Task: estimate the WC result for Au2As (Fm-3m, no. 225).
Answer: computed band-gap energy 0.00 eV

Task: estimate the HSE06 result for Li5CuO2S (P4/mmm, no. 123).
Answer: computed band-gap energy 3.67 eV

Q: What does LDA give for Cu2CdSnS4 (I-42m, no. 121) (lattice fixed to that of Cu2MnSnS4) (remark: doubtful: the gap is so narrow that the bands may be crossed or inverted)?
A: The computed band-gap energy is 0.05 eV.
Experimentally, unstrained Cu2CdSnS4 (I-42m) has an optical gap of 1.37 eV.

Task: estimate the HSE06 result for MoNi5Rh6 (Cmmm).
Answer: computed band-gap energy 0.00 eV